optPBE-vdW predicts that Ta$_4$TiAl$_3$ [Fmmm, No. 69] (on the lattice of Zr4TiAl3) has a D(E) averaged from about 0.2 eV below to about 0.2 eV above E$_F$ of 1.017 states/eV per atom.